Calculated properties

ScTe (Fm-3m, #225)
functional: DFT (r2SCAN)
cell volume V (Z = 4): 203.9 Å³
volume per atom: 25.49 Å³

Ir4SSb4Se3 (R3, #146)
functional: DFT (r2SCAN)
cell volume V (hexagonal axes): 712.4 Å³
number of formula units Z: 3

O5Sr2Ti2 (P4/mmm, #123)
functional: vdW-DF3-opt2
cell volume V: 116.9 Å³
number of atoms in the cell: 9
volume per atom: 12.98 Å³

Sr2UCdO6 (Fm-3m)
functional: DFT-PBEsol
cell volume V (40 atoms): 613.2 Å³
volume per atom: 15.33 Å³

GaSnSr (P-6m2, #187)
functional: DFT (r2SCAN)
cell volume V (Z = 2): 172.3 Å³

ReSTe (F-43m)
functional: DFT-PBEsol
cell volume V (48 atoms): 1008 Å³

AgH4BO4 (C2)
functional: r²SCAN+rVV10
cell volume V: 160.0 Å³
number of formula units Z: 2
volume per atom: 8.000 Å³

MgO16P4Sn2Zn (C2/m, #12)
functional: DFT-PBEsol
cell volume V: 554.0 Å³
number of formula units Z: 2

CoPTa4 (P4/mcc, #124)
functional: DFT (r2SCAN)
cell volume V (12 atoms): 185.7 Å³

CuSnY (P6_3mc, #186)
functional: r²SCAN+SOC
cell volume V (Z = 2): 129.0 Å³
volume per atom: 21.50 Å³

IrRh (Pmmm, #47)
functional: PET-MAD-S 1.6 (machine-learned potential)
cell volume V (6 atoms): 84.06 Å³
volume per atom: 14.01 Å³

NbNiO5Y (Imm2, #44)
functional: r²SCAN+U
cell volume V (Z = 2): 235.0 Å³

HfSb2 (I4/mcm, #140)
functional: DFT (r2SCAN)
cell volume V (Z = 4): 286.6 Å³

CoNiAs2 (P-3m1)
functional: SevenNet-0 (machine-learned potential)
cell volume V: 56.38 Å³
number of formula units Z: 1

SnSiO4 (F-43m)
functional: DFT (r2SCAN)
cell volume V: 533.9 Å³
number of formula units Z: 4

Si4GeC3 (P3m1)
functional: GFN1-xTB (tight binding)
cell volume V: 115.1 Å³
number of atoms in the cell: 8
volume per atom: 14.39 Å³

AgCo4Ru5 (P4/mmm, #123)
functional: SevenNet-0 (machine-learned potential)
cell volume V: 129.5 Å³
number of formula units Z: 1

In3N2Y7 (I4/mmm, #139)
functional: DFT-PBEsol
cell volume V: 560.9 Å³
number of formula units Z: 2

Ag2AlLi (Fm-3m, #225)
functional: DFT-PBE
cell volume V (Z = 4): 255.9 Å³
volume per atom: 15.99 Å³

MoNb4Si3 (I4/mcm, #140)
functional: DFT-PBEsol
cell volume V: 490.9 Å³
number of atoms in the cell: 32
volume per atom: 15.34 Å³

TeTi2 (P6_3/mmc, #194)
functional: PET-MAD-S 1.6 (machine-learned potential)
cell volume V (Z = 2): 120.5 Å³
volume per atom: 20.09 Å³

BN (F-43m)
functional: PET-OMAD-S (machine-learned potential)
cell volume V (8 atoms): 46.83 Å³

NaSr2Nb3Ru8Sn5 (P4/mmm)
functional: r²SCAN+rVV10
cell volume V (Z = 1): 388.7 Å³

Al5IrTi2 (C2/m, #12)
functional: DFT (r2SCAN)
cell volume V (16 atoms): 244.7 Å³

NbRu3Si2 (P4/mmm, #123)
functional: DFT-PBEsol
cell volume V (Z = 1): 79.89 Å³

AuIn4Pd3 (P3m1, #156)
functional: DFT-PBEsol
cell volume V (Z = 1): 151.0 Å³
volume per atom: 18.87 Å³

CsI3Si (R3m, #160)
functional: DFT-PBE
cell volume V (hexagonal axes): 668.0 Å³
number of atoms in the cell: 15

Cd2O4SnZn (Pmm2, #25)
functional: PBE+D3(BJ)
cell volume V (8 atoms): 124.9 Å³

Mg2Zr2Zn (I4/mmm)
functional: PET-OMat-S (machine-learned potential)
cell volume V: 208.6 Å³
number of atoms in the cell: 10

GeNiPdSi (Pmm2, #25)
functional: SevenNet-l3i5 (machine-learned potential)
remark: doubtful: it relaxed to a cell whose proportions differ from the given one's by over 8%
cell volume V (Z = 1): 55.81 Å³
volume per atom: 13.95 Å³

ReTi (Cmmm, #65)
functional: DFT-PBE
cell volume V (4 atoms): 60.88 Å³
volume per atom: 15.22 Å³

MoRe2Ti (Fm-3m, #225)
functional: DFT-PBE
cell volume V (Z = 4): 244.0 Å³
volume per atom: 15.25 Å³